crystal & space group & system & method & defect's formation energy in mid-gap, under the growth that favours it [eV] \\
\hline
Be$_4$CdTe$_5$ & C2 & H$_{\mathrm{i}}$ center & the study of a defect (r²SCAN+rVV10, against HSE06's band edges) & 1.51 \\